Calculated properties

Na$_3$NiO$_3$ (space group #2) was studied in r²SCAN+U, where its mean free path at which the normalized cumulative κ$_{ph}$ reaches 0.5 at 300 K in r²SCAN+U BTE calculations equals 14.4 nm and its 4-phonon to total scattering rate ratio τ$_{4ph}$⁻¹/τ$_{tot}$⁻¹ for heat-carrying modes (phonon BTE, r2SCAN+U, 300 K) equals 11.7 %.
Within r²SCAN+U, CuBe2CoO4 (space group I-4) is found to have a mean free path at which the normalized cumulative κ$_{ph}$ reaches 0.5 at 300 K in r²SCAN+U BTE calculations of 87.8 nm and a 4-phonon to total scattering rate ratio τ$_{4ph}$⁻¹/τ$_{tot}$⁻¹ for heat-carrying modes (phonon BTE, r2SCAN+U, 300 K) of 6.8 %.